Within DFT-PBEsol, the Co<sub>2</sub>Fe<sub>3</sub>Pt(10-10) surface [P-3m1] (10.5 Å film) is found to have a magnetic moment of 2.05 μB per atom. Ag<sub>2</sub>CrF<sub>8</sub> [P-1] was studied in DFT (r2SCAN), where its magnetic moment equals 0.00 μB per atom. IrSi<sub>2</sub> [Cmce] was studied in DFT (r2SCAN), where its magnetic moment equals 0.00 μB per atom. CrIr [Pnma] was studied in DFT (r2SCAN), where its magnetic moment equals 0.00 μB per atom.